First-principles data

Experimentally, KBr (Fm-3m) has an electronic permittivity of 2.36 (square of refractive index) and a refractive index of 1.53. GGA-PBE gives rock-salt KBr (Fm-3m) a mean electronic relative permittivity of 2.499, a long-wavelength refractive index (mean over directions) of 1.581 and a birefringence (extraordinary less ordinary index) of 0.000.

In the lab, TiAl (tetragonal P4/mmm) shows a = 2.831, c = 4.067 Å (phase in multiphase Ta-doped Ti-Al alloy, XRD Rietveld refinement). In the lab, TiAl (γ, tetragonal, P4/mmm) at ambient pressure shows a density of 3.84 g/cm³. GGA-PBEsol predicts that gamma-TiAl (P4/mmm) (at 8 GPa) has a lattice constant a of 2.740 Å, a lattice constant c of 3.959 Å, a density of 4.181 g/cm³, a mean distance to the nearest neighbour of 2.740 Å, a shortest distance from Al to its first shell of neighbours of 2.740 Å and a longest distance from Al to its first shell of neighbours of 2.770 Å.

r²SCAN+rVV10 predicts that tetragonal Mg$_2$NiPdSb$_2$ (P$\bar{4}$m2, #115) has a volume of 19.3 Å³/atom.

GGA-PBEsol predicts that tetragonal BPSe$_4$ (I$\bar{4}$, #82) has a lowest optical phonon at the zone centre (negative if imaginary) of 70.52 cm⁻¹, a mean electronic relative permittivity of 8.502, a mean lattice thermal conductivity at 300 K of 5.706 W/(m K), a lattice thermal conductivity across the c axis at 300 K of 5.259 W/(m K), a lattice thermal conductivity along the c axis at 300 K of 6.601 W/(m K) and a mean lattice thermal conductivity at 300 K with a single isotope of each element of 5.907 W/(m K).